Calculated properties

Cs2NaCoF6 (C2/m), (11-1) surface, Cs-terminated, with F beneath, from the bulk band edges by r²SCAN+U -> surface ionization potential (IP) 6.29 eV
MgFe6Ge4, slab cut parallel to the (0001) plane, approximately 13 Å thick, indexed in the unit cell of the ordered structure by HSE06 -> D(E) averaged from about 0.2 eV below to about 0.2 eV above E_F 0.305 states/eV per atom, spin polarisation near the Fermi level -18.21 %, maximum spin magnetic moment on a single atom 3.039 μ_B
Sr3TlBi2 (Immm) by r²SCAN+rVV10 -> EFG V_zz (Tl) -32.9 ×10²¹ V/m², Tl-site field-gradient asymmetry parameter 0.12, EFG V_zz (Bi) -19.4 ×10²¹ V/m², Bi-site field-gradient asymmetry parameter 0.38, absolute value of eQV_zz/h at the bismuth nucleus 198 MHz, highest nuclear quadrupole resonance frequency of bismuth 32.5 MHz
CsBiZnTe3 (Cmcm), at 300 K by r²SCAN+rVV10 -> median speed of heat-carrying phonons along the highest-κ direction 1.1 km/s, median heat-carrier lifetime in the most thermally conductive direction 9.0 ps
molybdic anhydride-II, lithium at an interstitial site (Li_i) by HSE06 (remark: further charges may be stable) -> ε(+1/0) − E_v 3.06 eV, E_c − ε(+1/0) 0.48 eV
Cu2InScSe3S (P1), lattice fixed to that of Cu2InAlSe3S by r2SCAN (remark: without LO-TO splitting) -> highest optical phonon frequency at Γ 375 cm^-1
A15 V3Ir, (100) surface, V-terminated, with V2Ir beneath and, on the other side, V2Ir-terminated, with V beneath by r2SCAN -> averaged surface energy E_surf 3.17 J m⁻², tensile surface stress averaged over both faces and all in-plane directions 2.9 N/m
Y2ZnSe4 (Fd-3m), yttrium vacancy (V_Y) by r²SCAN+rVV10 with HSE06 band edges (remark: further charges may be stable) -> ε(+3/+1) − E_v 0.20 eV, E_c − ε(+3/+1) 0.86 eV
La8P4S3 (C2/m) by r²SCAN+rVV10 -> 44 component of the elastic stiffness tensor in Voigt notation 29.3 GPa, 55 component of the elastic stiffness tensor in Voigt notation 29.4 GPa, 66 component of the elastic stiffness tensor in Voigt notation 28.8 GPa, 15 component of the elastic stiffness tensor in Voigt notation 0.6 GPa, 25 component of the elastic stiffness tensor in Voigt notation 0.7 GPa, 35 component of the elastic stiffness tensor in Voigt notation 0.6 GPa
MgIn2Te2Se2 (P-3m1) by HSE06+D3 -> calculated direct gap E_g^dir 2.14 eV, calculated fundamental gap including spin–orbit effects 1.84 eV, density ρ 5.41 g cm⁻³, formation energy with respect to competing phases 16 meV per atom
Ba2Pd2Si (Fdd2) by r2SCAN -> mean net atomic charge of Ba from Bader analysis 1.17 e, mean net atomic charge of Pd from Bader analysis -0.94 e, mean net atomic charge of Si from Bader analysis -0.46 e
ZnSnP4O12 (C2/c) by r2SCAN -> bulk modulus B 47 GPa